Computed values

compound	symmetry	functional	result
RbNaS	P4/nmm	PET-OMAD-S+D3(BJ) (machine-learned potential)	unit cell volume (Z = 2) 153.2 Å³
Hg4As	R-3m	PBEsol	unit cell volume (hexagonal axes, 15 atoms) 334.3 Å³
CuHg3	I4/mmm	PBEsol	volume of the unit cell (8 atoms) 153.8 Å³
ScInGa$_4$Al$_6$N$_{12}$	P1	MACE-MPA-0 (machine-learned potential)	unit cell volume (24 atoms) 280.2 Å³; volume per atom 11.67 Å³
Pd$_4$Si	Cmmm	r²SCAN+SOC	conventional cell volume 151.6 Å³; number of formula units Z 2
In$_3$AsSb$_2$	P$\bar{3}$m1	r²SCAN	cell volume (Z = 2) 317.5 Å³
Li2PaTaO6	P21/c	r²SCAN	volume of the unit cell 238.0 Å³; number of atoms in the cell 20
Gd$_2$Sc$_2$Si$_2$C	I4/mmm	r²SCAN	conventional cell volume (Z = 2) 292.9 Å³; volume per atom 20.92 Å³